Formula, Space group, Method, Result, experiment
hexagonal close-packed nickel, -, PBEsol+SOC, total magnetic moment per atom 0.63 μB per atom, "Ni (fcc, Fm-3m): saturation moment per atom = 0.604 μB"
Mg5Pd3Zn, P63/mcm, r²SCAN, "per-atom electron population of the occupied Pd(4d) states 9.7; palladium 4d band centre (filled states only, Fermi level at zero) -3.14 eV; per-atom electron population of the occupied Zn(3d) states 10; zinc 3d band centre (filled states only, Fermi level at zero) -7.61 eV", -